{"compound": "Bi6S11I", "space_group": "P1", "system": "intermediate pair", "method": "r2SCAN+D3(BJ)", "d_min(I–I) [Å]": 3.672}